DFT results

Formula & Symmetry & System & Method & Remark & Formation energy [eV per atom] & experiment \\
\hline
MoTiSi$_3$C$_5$ & P3m1, trigonal & - & PET-OMat-S (machine-learned potential) & - & 0.03 & - \\
calcium selenide & R3m, rhombohedral & - & r2SCAN+rVV10 & - & -2.23 & CaSe (Fm-3m): formation enthalpy = -368.2 kJ/mol (single crystal, 298 K) \\
Fe$_3$Ta$_2$Si & P6$_3$/mmc, hexagonal & - & r2SCAN & - & -0.37 & - \\
Rh$_3$CrNa$_4$S$_8$ & R$\bar{3}$m, rhombohedral & - & r2SCAN & - & -1.01 & - \\
InZn$_2$Rh$_5$La$_2$ & P4/mbm, tetragonal & - & r2SCAN & - & -0.61 & - \\
iridium oxide & P4$_2$/mnm, tetragonal & - & HSE06 & doubtful: it includes the strain energy of another functional's geometry & -0.76 & formation enthalpy = -240.16 kJ/mol (298 K) \\
CuCaNaF$_6$ & P$\bar{3}$1c, trigonal & - & r2SCAN & - & -2.82 & - \\
Co$_4$Fe$_5$Ge & C2/m, monoclinic & - & r2SCAN & - & -0.18 & - \\
MgGe(BO3)2 & R-3 & - & r2SCAN & - & -2.48 & - \\
Al$_{0.933}$Ru$_{0.067}$As & F$\bar{4}$3m, cubic & randomly substituted solid solution & r2SCAN & - & -0.54 & - \\
TbPtSn & P-62m & - & r2SCAN & - & -1.20 & - \\
W6Mo4Tc3Al & P4/mmm & - & PBEsol & - & -0.08 & - \\
ZnBa$_2$O$_2$Cl$_2$ & C2/m, monoclinic & - & HSEsol & - & -2.44 & - \\
HfPbSiO$_5$ & C2/c, monoclinic & - & MS2 & doubtful: it includes the strain energy of another functional's geometry & -2.80 & - \\
Bi3AsTe6 & R3m & - & r2SCAN & - & -0.18 & - \\
Na3AlF6 & I4/mmm & - & vdW-DF-cx & - & -3.25 & Na3AlF6 (II): formation enthalpy = -3309.5 kJ/mol \\
W$_2$FeLiO$_8$ & C2/c, monoclinic & - & r2SCAN+U & - & -2.17 & - \\
Eu$_3$CmV$_4$O$_{16}$ & C222, orthorhombic & - & r2SCAN & - & -3.03 & - \\
NiAlSi & Pnma & - & r2SCAN & - & -0.50 & - \\
FeOF3 & P-1 & - & r2SCAN+U+rVV10 & - & -2.04 & - \\
rock-salt zirconium carbide & - & - & r2SCAN & - & -1.00 & formation enthalpy = -48.5 kcal/mol, or -1.05 eV/atom (298 K) \\
PdCo$_2$Nb$_2$Ti$_5$ & P4/mbm, tetragonal & - & r2SCAN & - & -0.18 & - \\
Ga$_3$Mg$_9$Ba & C2/m, monoclinic & - & r2SCAN & - & -0.15 & - \\
NpCdO$_4$ & Cmmm, orthorhombic & - & r2SCAN+U & - & -2.42 & - \\